With r2SCAN+rVV10, we obtain for LiAl(CO₃)₂·10H₂O (space group P1̄) a net magnetic moment μ of 0.00 Bohr magnetons per atom.